First-principles data

When chlorine incorporated on the oxygen sublattice in CaMg3(CO3)4 (R32) (crystallographic site 9e, x/a = 0.86, y/b = 0, z/c = 0.5) is calculated with r2SCAN with HSE06 band edges, the unpaired electrons (charge +1) is 0.00, the unpaired electrons (charge 0) is 1 and the unpaired electrons (charge -1) is 0.00. We ran r2SCAN with HSE06 band edges on nitrogen incorporated on the sulfur sublattice in Mg5SeS4 (I4/mmm) (crystallographic site 4e, x/a = 0, y/b = 0, z/c = 0.3) and found that its unpaired electrons (charge +1) is 0.00, its unpaired electrons (charge 0) is 1 and its unpaired electrons (charge -1) is 0.00. We ran r2SCAN with HSE06 band edges on O vacancy in beta-K2CO3 (C2/c) (site 8f at 0.17 0.4 0.69) (remark: further charges may be stable) and found that its unpaired electrons (charge +2) is 0.00, its unpaired electrons (charge +1) is 1 and its unpaired electrons (charge 0) is 0.00. When O vacancy in Bi3TaO7 (P-1) (site 2i at 0.47 0.38 0.69) is calculated with r2SCAN with HSE06 band edges, the unpaired electrons (charge +2) is 0.00, the unpaired electrons (charge 0) is 0.00, the unpaired electrons (charge -1) is 1 and the unpaired electrons (charge -2) is 0.00. When a native scandium interstitial in YScO3 (Pnma) is calculated with r2SCAN with HSE06 band edges (remark: further charges may be stable), the unpaired electrons (charge +3) is 0.00, the unpaired electrons (charge +2) is 1, the unpaired electrons (charge +1) is 0.00 and the unpaired electrons (charge 0) is 1. When C on O's site in CuNbO3 (C2/m) (site 4i at 0.13 0 0.44) is calculated with r2SCAN with HSE06 band edges (remark: further charges may be stable), the unpaired electrons (charge +4) is 0.00, the unpaired electrons (charge +3) is 1, the unpaired electrons (charge +2) is 0.00 and the unpaired electrons (charge -2) is 0.00. We ran r2SCAN with HSE06 band edges on lithium incorporated on the cadmium sublattice in MgCdO2 (Cm) (at (0.75, 0, 0.23), Wyckoff 2a) and found that its unpaired electrons (charge +1) is 0.00, its unpaired electrons (charge 0) is 1 and its unpaired electrons (charge -1) is 0.00. We ran r2SCAN with HSE06 band edges on magnesium incorporated on the scandium sublattice in ScAlTeO6 (P-31c) (remark: further charges may be stable) and found that its unpaired electrons (charge 0) is 1 and its unpaired electrons (charge -1) is 0.00. When the iodine vacancy in C10H14Cu2I2N4Se2 (P21/c) is calculated with r2SCAN+rVV10 with HSE06 band edges, the unpaired electrons (charge +1) is 0.00, the unpaired electrons (charge 0) is 1 and the unpaired electrons (charge -1) is 0.00. When nitrogen incorporated on the oxygen sublattice in antiperovskite K3OI is calculated with r2SCAN+rVV10 with HSE06 band edges, the unpaired electrons (charge +1) is 2 and the unpaired electrons (charge 0) is 1. We ran r2SCAN with HSE06 band edges on interstitial Sr in Sr2NF (Fd-3m) (remark: further charges may be stable) and found that its unpaired electrons (charge +2) is 0.00 and its unpaired electrons (charge +1) is 1. We ran r2SCAN with HSE06 band edges on N on S's site in ZrOS (P213) and found that its unpaired electrons (charge +3) is 0.00, its unpaired electrons (charge +2) is 1, its unpaired electrons (charge +1) is 0.00 and its unpaired electrons (charge -1) is 0.00. When beryllium incorporated on the boron sublattice in KZn2(BO3)Cl2 (R32) is calculated with r2SCAN with HSE06 band edges (remark: further charges may be stable), the unpaired electrons (charge 0) is 1 and the unpaired electrons (charge -1) is 0.00. We ran r2SCAN with HSE06 band edges on the barium vacancy in BaLa2PtO5 (P4/mbm) (remark: further charges may be stable) and found that its unpaired electrons (charge -1) is 1 and its unpaired electrons (charge -2) is 0.00. We ran r2SCAN with HSE06 band edges on La on Ca's site in Ca2GeO4 (Pnma) (site 4c at 0.22 0.25 0.49) and found that its unpaired electrons (charge +1) is 0.00, its unpaired electrons (charge 0) is 1 and its unpaired electrons (charge -1) is 0.00. We ran r2SCAN with HSE06 band edges on a native zirconium interstitial in Ruddlesden–Popper Ba3Zr2O7 (remark: further charges may be stable) and found that its unpaired electrons (charge +4) is 0.00 and its unpaired electrons (charge +3) is 1. We ran r2SCAN with HSE06 band edges on the nitrogen vacancy in β-Ge3N4 (P63/m) (Wyckoff site 6h, x = 0.33, y = 0.3, z = 0.25) and found that its unpaired electrons (charge +1) is 0.00, its unpaired electrons (charge 0) is 1, its unpaired electrons (charge -1) is 0.00 and its unpaired electrons (charge -2) is 1. We ran r2SCAN with HSE06 band edges on a native calcium interstitial in Ca3WO6 (R-3) (remark: further charges may be stable) and found that its unpaired electrons (charge +2) is 0.00 and its unpaired electrons (charge +1) is 1. When the oxygen vacancy in ZnTi(BO3)2 (P21/c) (crystallographic site 4e, x/a = 0.06, y/b = 0.67, z/c = 0.9) is calculated with r2SCAN with HSE06 band edges (remark: further charges may be stable), the unpaired electrons (charge +2) is 0.00, the unpaired electrons (charge +1) is 1 and the unpaired electrons (charge 0) is 0.00. We ran r2SCAN with HSE06 band edges on a native selenium interstitial in Ta2Pd3Se8 (Pbam) and found that its unpaired electrons (charge +2) is 0.00, its unpaired electrons (charge +1) is 1 and its unpaired electrons (charge 0) is 0.00. We ran r2SCAN with HSE06 band edges on Si vacancy in AlSiO3 (P-31m) and found that its unpaired electrons (charge +1) is 1, its unpaired electrons (charge 0) is 2, its unpaired electrons (charge -1) is 1, its unpaired electrons (charge -2) is 0.00, its unpaired electrons (charge -3) is 1 and its unpaired electrons (charge -4) is 0.00. We ran r2SCAN with HSE06 band edges on aluminum incorporated on the silicon sublattice in pseudowollastonite-type YSiO2N (C2/c) (8f (0.2, 0.21, 0.12)) (remark: further charges may be stable; By its imaginary polar vibration the perfect crystal would distort at 0 K, and these numbers are for the undistorted form) and found that its unpaired electrons (charge 0) is 1 and its unpaired electrons (charge -1) is 0.00. When antisite zinc on the tantalum sublattice in tri-α-PbO2-type ZnTa2O6 (4c lattice site at (0, 0.78, 0.25) in reduced coordinates) is calculated with r2SCAN with HSE06 band edges (remark: further charges may be stable), the unpaired electrons (charge -2) is 1 and the unpaired electrons (charge -3) is 0.00. We ran r2SCAN with HSE06 band edges on Nb on Hf's site in HfO2 (Pca21) and found that its unpaired electrons (charge +1) is 0.00, its unpaired electrons (charge 0) is 1, its unpaired electrons (charge -1) is 2 and its unpaired electrons (charge -3) is 0.00.